| Formula | Symmetry | Theory | Result |
|---|---|---|---|
| C14H10BrNO2 | P-1 | r²SCAN+rVV10 | hull distance 257 meV per atom; cohesive energy of the solid 5.24 eV/atom; density 1.82 g/cm^3 |
| AgCsH₂Cl₄ | I222, No. 23 | r²SCAN+rVV10 | hull distance 46 meV per atom; cohesive energy of the solid 2.79 eV/atom; density 3.17 g/cm^3 |
| Hg₂TlKCl₈ | P1̄, No. 2 | r²SCAN+rVV10 | hull distance 40 meV per atom; cohesive energy of the solid 2.37 eV/atom; density 4.53 g/cm^3; DFT+SOC formation energy -1.085 eV/atom |
| RhFeLi₃O₅ | P1̄, No. 2 | r²SCAN+U | hull distance 13 meV per atom; density 4.78 g/cm^3 |
| Ba2UO4 | Pbam | r²SCAN+U | hull distance 0.0 meV per atom; density 7.34 g/cm^3 |
| InSrNaAs₂ | C2/m, No. 12 | r²SCAN+rVV10 | hull distance 65 meV per atom; cohesive energy of the solid 3.18 eV/atom; density 4.34 g/cm^3 |
| NpBaLi₂F₈ | C2, No. 5 | r²SCAN+U | hull distance 22 meV per atom; density 5.32 g/cm^3 |
| KAu(SeO4)2 | C2/m | r2SCAN | hull distance 0.0 meV per atom; cohesive energy of the solid 3.46 eV/atom; density 4.81 g/cm^3; DFT+SOC formation energy -0.790 eV/atom |